Computed values

| Crystal | Symmetry | System | Method | Result |
|---|---|---|---|---|
| SrY<sub>4</sub>Zn<sub>5</sub> | P4/mmm | - | r2SCAN | E<sub>hull</sub> 30 meV atom⁻¹; cohesive energy per atom 2.90 eV/atom; total DOS at the Fermi energy 0.83 per eV per atom; Sommerfeld parameter γ from the bare DOS at E<sub>F</sub> 19.5 mJ/(mol K²); crystal density 5.39 g/cc |
| W<sub>3</sub>VSi<sub>2</sub>C<sub>6</sub> | P3m1 | at 10 GPa | PBEsol+DMFT | electronic specific-heat coefficient γ 19.14 mJ/(mol K²) |
| Ti2W | I4/mmm | - | PET-OMAD-S (machine-learned potential) | min. optical phonon freq. at Γ (imag. as negative) 186.2 cm⁻¹; average linear CTE at room temperature 3.805 10⁻⁶/K; thermodynamic Grüneisen parameter γ<sub>th</sub> at room temperature 0.610; C<sub>P</sub>(T = 300 K) 71.04 J/(mol K); entropy (298.15 K) 105.96 J/(mol K) |
| Cu<sub>5</sub>Sn | F-43m | - | r2SCAN, harmonic | ω<sub>upper</sub>/ω<sub>lower</sub> of the lowest phonon gap (r2SCAN, 1 if none) 1.16; vibrational zero-point energy at the r²SCAN level 25.7 meV atom⁻¹; phonon entropy at 298 K calculated with r2SCAN 237.6 J/(mol K) |